First-principles data

According to r2SCAN+rVV10, Fd-3m ZrMo2(100) on P21/c La2Si2O7(011) (remark: this method failed a lab check: work of separation) has a W_sep of 1.68 J/m2.
At the r2SCAN+rVV10 level, a RuP₂(010)/rhombohedral LaAlO₃(11-20) stack shows a W_sep of 1.49 J/m2, a closest atomic contact across the interface of 2.22 angstrom and an interface dipole Δ of 0.51 eV.